When GaTe [I4/mcm] is calculated with LDA, the volume of the conventional unit cell (Z = 8) is 413.4 Å³.
We ran r2SCAN on Al2PdHf3 [Fd-3m] and found that its unit-cell volume (96 atoms) is 1757 Å³.
We ran HISS on In3GaSb4 [R-3m] and found that its conventional cell volume (hexagonal axes) is 637.2 Å³ and its number of formula units Z is 3.
When ordered KCl0.8I0.2 [P4/mmm] is calculated with PET-MAD-S 1.6 (machine-learned potential), the conventional cell volume is 333.7 Å³ and the number of atoms in the cell is 10.
When Zn6VO16P3 [P1] is calculated with r2SCAN, the volume of the unit cell (26 atoms) is 325.8 Å³.
When WTe2S2O15 [Cc] is calculated with r2SCAN+D4, the unit cell volume is 1022 Å³ and the number of atoms in the cell is 80.
We ran PET-OMat-S (machine-learned potential) on Al3P2As [P3m1] and found that its unit cell volume is 130.4 Å³ and its number of atoms in the cell is 6.
We ran PBE on Cu6PtIr [P-6m2] and found that its volume of the conventional unit cell is 102.1 Å³ and its number of atoms in the cell is 8.
We ran r2SCAN+rVV10 on Au5Fe2As3 [Cmc21] and found that its volume of the conventional unit cell (Z = 4) is 715.2 Å³.
When CaRu2SiGe [I4mm] is calculated with SevenNet-l3i5 (machine-learned potential), the conventional cell volume is 178.6 Å³ and the number of formula units Z is 2.
When ScRh3C [Pm-3m] is calculated with PBEsol, the unit cell volume is 66.25 Å³ and the number of formula units Z is 1.
We ran PBE on alpha-CdSO4 and found that its volume of the unit cell is 156.4 Å³ and its number of atoms in the cell is 12.
When CuPd7P2 [I4/mmm] is calculated with PET-MAD-S 1.6 (machine-learned potential), the volume of the conventional unit cell (Z = 2) is 296.6 Å³.
When ZrSnB2O6 [R-3] is calculated with r2SCAN, the unit cell volume (hexagonal axes, Z = 3) is 364.5 Å³ and the volume per atom is 12.15 Å³.
We ran PBEsol on Ga2SbAs [P-4m2] and found that its cell volume is 205.9 Å³ and its number of formula units Z is 2.
We ran PBEsol on SnCu2BaS3Se [P1] and found that its unit cell volume (8 atoms) is 189.9 Å³ and its volume per atom is 23.74 Å³.